DFT results

Q: What does linear response in PBEsol give for AlTi4N5 (I4/mmm)?
A: The electron-phonon coupling λ is 0.75.

Q: What does linear response in r2SCAN give for tetragonal Y3Cu2 (P4/mbm) (spin-orbit: if heavy)?
A: The electron-phonon coupling λ is 0.52.

Q: What does linear response in r2SCAN give for monoclinic HfZr5N5 (C2/m)?
A: The electron-phonon coupling λ is 0.61.

Q: What does linear response in r2SCAN give for In3S4 (Fd-3m)?
A: The electron-phonon coupling λ is 1.47.

Q: What does linear response in r2SCAN give for rhombohedral Ti2NbCN2 (R3m)?
A: The electron-phonon coupling λ is 0.54.